## Ni20Cd9 (space group P321)
r²SCAN results
volume of the conventional unit cell: 405.7 Å³
number of formula units Z: 1